Computed values

compound; symmetry; system; theory; remark; result
Ga2O3; -; Zr migration by the interstitial mechanism, β-phase, charge +4; r²SCAN; "In r2SCAN a form with the displaced host atom further from the guest, or the host further rearranged, lies up to 0.2 eV below the lowest compact form; this method missed its lab check"; energy barrier to migration along [0 1 0] 1.42 eV
GaAs; F-43m; Al migration by the vacancy mechanism, zinc-blende, on Ga's site, paired with a vacancy of Ga, charge -3; r²SCAN; -; "3D migration barrier 2.03 eV; highest saddle-point energy for solute jumps 1.92 eV"
Nb; Im-3m; Au migration by the vacancy mechanism, bcc, on Nb's site, paired with a vacancy of Nb; r²SCAN; -; "3D migration barrier 1.09 eV; highest saddle-point energy for solute jumps 1.09 eV; activation energy for diffusion 3.65 eV; E_f^vac 2.82 eV; solute–vacancy binding energy Eb (Eb > 0 for attraction) 0.26 eV"
ordered zinc-blende In0.5Ga0.5As; P-4m2; hafnium interstitial migration, q=+2; HSE; -; migration barrier in the (0 0 1) plane 1.13 eV